Within HSE06+SOC, an In0.25Ga0.75Sb/In0.8125Al0.1875As heterostructure on InAs(001) is found to have a conduction band offset ΔE_c (positive if lower in In0.25Ga0.75Sb) of -0.577 eV, a valence band offset ΔE_v (positive if lower in In0.8125Al0.1875As) of 0.754 eV, a calculated E_g(In0.25Ga0.75Sb) of 0.411 eV and a calculated E_g(In0.8125Al0.1875As) of 0.589 eV.